* MgHgTe₂ (I-42d): r2SCAN meta-GGA unit cell volume 553.4 Å³, number of formula units Z 4, volume per atom 34.59 Å³
* LaScSiO (P4/nmm): r2SCAN meta-GGA unit cell volume 174.2 Å³, number of atoms in the cell 8
* HfZrPtTe₆ (Cm): r2SCAN+rVV10 unit cell volume (18 atoms) 533.9 Å³
* BaCuAuF₆ (C2): HSE03 unit cell volume (Z = 2) 306.5 Å³
* TaRuZnNi (Pmmm): MACE-MPA-0 (machine-learned potential) unit cell volume (Z = 1) 56.00 Å³
* AgCd2AlS4 (I-42m): r2SCAN+D3(BJ)-ATM unit cell volume 367.8 Å³, number of formula units Z 2, volume per atom 22.99 Å³
* ZrFe (Cmcm): r2SCAN meta-GGA unit cell volume (Z = 4) 140.2 Å³
* Ca₂ScNbO₆ (R3): r2SCAN meta-GGA unit cell volume (hexagonal axes, Z = 3) 373.8 Å³